According to r²SCAN on a learned potential's paths, In_i migration in Y3ScIn4 [P4/mmm] (path: the easiest that leads in all three directions) has a migration barrier in all three directions of 1.05 eV.